DFT results

Compound  Space group  Theory  Result
ZrNbAl<sub>6</sub>  No. 12  SevenNet-l3i5 (machine-learned potential)  cell volume V 269.0 Å³; number of atoms in the cell 16
HfTaNbWC<sub>4</sub>  No. 8  PBEsol  cell volume V 176.3 Å³; number of atoms in the cell 16; volume per atom 11.02 Å³
GeSi2C3  P63mc  PBE  cell volume V 132.6 Å³; number of atoms in the cell 12
NaZrReH<sub>6</sub>  No. 216  r2SCAN  cell volume V (Z = 4) 310.7 Å³
Dy<sub>3</sub>O<sub>4</sub>I  No. 63  PBE  cell volume V 579.8 Å³; number of formula units Z 4; volume per atom 18.12 Å³
La<sub>3</sub>Au<sub>2</sub>  No. 167  OFR2  cell volume V (hexagonal axes) 866.6 Å³; number of formula units Z 6
HgTe  No. 216  Stillinger-Weber (force field)  cell volume V 269.6 Å³; number of formula units Z 4
NiWO<sub>4</sub>  No. 13  PET-OMat-S (machine-learned potential)  cell volume V 134.5 Å³; number of atoms in the cell 12; volume per atom 11.21 Å³
Mg<sub>2</sub>CdZn<sub>2</sub>S<sub>5</sub>  No. 8  r²SCAN+rVV10  cell volume V (40 atoms) 864.8 Å³; volume per atom 21.62 Å³
KMgAuSe<sub>2</sub>  No. 13  optB86b-vdW  cell volume V 270.3 Å³; number of atoms in the cell 10; volume per atom 27.03 Å³
Fe<sub>4</sub>PdNi<sub>7</sub>  No. 2  EAM (force field)  cell volume V 138.2 Å³; number of formula units Z 1
HgAlInS<sub>2</sub>Se<sub>2</sub>  No. 5  SevenNet-l3i5 (machine-learned potential)  cell volume V (14 atoms) 373.2 Å³
Na<sub>2</sub>CdS<sub>2</sub>  No. 72  r²SCAN+rVV10  cell volume V (Z = 4) 462.0 Å³
Sc<sub>6</sub>TaSbO<sub>2</sub>  No. 225  r2SCAN  cell volume V 695.3 Å³; number of formula units Z 4
body-centered tetragonal Ga  -  r²SCAN-L  cell volume V 36.82 Å³; number of atoms in the cell 2; volume per atom 18.41 Å³
CuAu-ordered GaInSb2  P-4m2  PET-OMAD-S (machine-learned potential)  cell volume V 126.0 Å³; number of formula units Z 1; volume per atom 31.51 Å³
AlGa<sub>3</sub>O<sub>6</sub>  No. 146  GFN1-xTB (tight binding)  cell volume V (hexagonal axes) 309.9 Å³; number of atoms in the cell 30
Y<sub>2</sub>MgPdO<sub>6</sub>  No. 148  r2SCAN  cell volume V (hexagonal axes, Z = 3) 345.3 Å³
Zn<sub>7</sub>PdTa<sub>16</sub>O<sub>48</sub>  No. 12  r²SCANh  cell volume V (144 atoms) 1652 Å³
Ti8TaW11N20  Pm  r2SCAN  cell volume V (40 atoms) 396.0 Å³
CsKBr2  P4/mmm  SevenNet-l3i5 (machine-learned potential)  cell volume V (4 atoms) 153.6 Å³; volume per atom 38.40 Å³
ZrAu<sub>4</sub>  No. 87  r2SCAN  cell volume V (Z = 2) 180.2 Å³; volume per atom 18.02 Å³
WZrS3Se  P3m1  PBE+D3(BJ)  cell volume V (Z = 2) 238.6 Å³; volume per atom 19.89 Å³
BaMg<sub>2</sub>LaFe  No. 123  TM  cell volume V 138.0 Å³; number of atoms in the cell 5